DFT results

1. MoV5Sb2 (space group P-4m2): DFT (r2SCAN) interband contribution to ε2 at 3 eV 21, interband contribution to ε2 at 5 eV 7.9
2. Ta2NiB2 (space group Immm): DFT (r2SCAN) interband contribution to ε2 at 3 eV 15, interband contribution to ε2 at 5 eV 11
3. IrV3Nb2 (space group P63/mmc): DFT (r2SCAN) interband contribution to ε2 at 3 eV 18, interband contribution to ε2 at 5 eV 13
4. SnNi2Ba (space group R-3m): DFT (r2SCAN) interband contribution to ε2 at 0.5 eV 4.6, interband contribution to ε2 at 0.75 eV 8.4, interband contribution to ε2 at 1 eV 13, interband contribution to ε2 at 1.25 eV 13, interband contribution to ε2 at 1.5 eV 12, interband contribution to ε2 at 2 eV 14
5. Zn3Pt2Ca2 (space group C2/m): DFT (r2SCAN) interband contribution to ε2 at 0.5 eV 57, interband contribution to ε2 at 0.75 eV 53, interband contribution to ε2 at 1 eV 44, interband contribution to ε2 at 1.25 eV 29, interband contribution to ε2 at 1.5 eV 18, interband contribution to ε2 at 2 eV 9.0
6. Co4MgB4 (space group P42/nmc): DFT (r2SCAN) interband contribution to ε2 at 3 eV 12, interband contribution to ε2 at 5 eV 8.2
7. Rh6Ce2P (space group Fm-3m): DFT (r2SCAN) interband contribution to ε2 at 3 eV 21, interband contribution to ε2 at 5 eV 13
8. SnSc2P (space group R-3m): DFT (r2SCAN) interband contribution to ε2 at 3 eV 14, interband contribution to ε2 at 5 eV 6.9
9. InRh4TiMg2 (space group P4/mmm): DFT (r2SCAN) interband contribution to ε2 at 3 eV 17, interband contribution to ε2 at 5 eV 8.3
10. Zr2Hf (space group P-62m): DFT (r2SCAN) interband contribution to ε2 at 0.5 eV 30, interband contribution to ε2 at 0.75 eV 51, interband contribution to ε2 at 1 eV 43, interband contribution to ε2 at 1.25 eV 33, interband contribution to ε2 at 1.5 eV 35, interband contribution to ε2 at 2 eV 28
11. Ca2ZnSn (space group Fm-3m): DFT (r2SCAN) interband contribution to ε2 at 3 eV 12, interband contribution to ε2 at 5 eV 4.5
12. BaN4 (space group P-1): DFT (r2SCAN) interband contribution to ε2 at 0.5 eV 37, interband contribution to ε2 at 0.75 eV 25, interband contribution to ε2 at 1 eV 14, interband contribution to ε2 at 1.25 eV 9.0, interband contribution to ε2 at 1.5 eV 4.9, interband contribution to ε2 at 2 eV 3.3
13. Sn4Zn3PtSr2 (space group P-4m2): DFT (r2SCAN) interband contribution to ε2 at 0.5 eV 71, interband contribution to ε2 at 0.75 eV 42, interband contribution to ε2 at 1 eV 36, interband contribution to ε2 at 1.25 eV 16, interband contribution to ε2 at 1.5 eV 10, interband contribution to ε2 at 2 eV 19
14. La2ZnAl7 (space group P-4m2): DFT (r2SCAN) interband contribution to ε2 at 0.5 eV 49, interband contribution to ε2 at 0.75 eV 47, interband contribution to ε2 at 1 eV 42, interband contribution to ε2 at 1.25 eV 35, interband contribution to ε2 at 1.5 eV 29, interband contribution to ε2 at 2 eV 29
15. GaNi2Mg3La2 (space group Cm): DFT (r2SCAN) interband contribution to ε2 at 3 eV 12, interband contribution to ε2 at 5 eV 5.0
16. Zr4RhCd (space group P4/mmm): DFT (r2SCAN) interband contribution to ε2 at 0.5 eV 53, interband contribution to ε2 at 0.75 eV 38, interband contribution to ε2 at 1 eV 40, interband contribution to ε2 at 1.25 eV 34, interband contribution to ε2 at 1.5 eV 26, interband contribution to ε2 at 2 eV 27